Simulation summary

compound & symmetry & method & remark & net magnetic moment [μB/formula unit] \\
\hline
triclinic FeVSb$_2$O$_8$F$_2$ & P-1 & HSE06 & another spin order may be lower & 3.00 \\